DFT results

formula; space group; theory; remark; result
YBiSnO6; #33; r²SCAN+rVV10; -; "mass per unit volume 7.31 g/cm3; decomposition energy ΔE_d (compound minus competing phases) 29 meV per atom; atomisation energy per atom 5.20 eV/atom"
CsSeS; #2; DFT (LDA); -; "mass per unit volume 4.20 g/cm3; decomposition energy ΔE_d (compound minus competing phases) 51 meV per atom"
Cu2In2O5; #33; r²SCAN+U; -; "mass per unit volume 6.77 g/cm3; decomposition energy ΔE_d (compound minus competing phases) 10 meV per atom"
amorphous Te-Ge-Sb (23 at.% Ge and 18 at.% Sb, balance Te); -; a learned potential; -; "ρ_mass 5.767 g/cm3; atomic number density 30.489 atoms/nm³; ⟨CN⟩ 3.096"
amorphous Si83Zr12La5 oxide; -; r²SCAN+rVV10; a learned potential made the glass; dens. 2.77 g/cm3
amorphous silicon boron zirconium oxide (Si0.77B0.12Zr0.11O1.94); -; r²SCAN+rVV10; a learned potential made the glass; dens. 2.52 g/cm3
Ba3In2O6; #139; DFT (r2SCAN); -; "mass per unit volume 6.41 g/cm3; decomposition energy ΔE_d (compound minus competing phases) -16 meV per atom; atomisation energy per atom 4.95 eV/atom"
amorphous hafnium niobium aluminum oxide (Hf0.51Nb0.38Al0.11O2.135); -; r²SCAN+rVV10; a learned potential made the glass; "mass density ρ_m 6.890 g/cm3; E-modulus 116 GPa; mean cation coordination number 6.00; mean bond distance 2.038 angstrom; formation energy -3.31 eV/atom"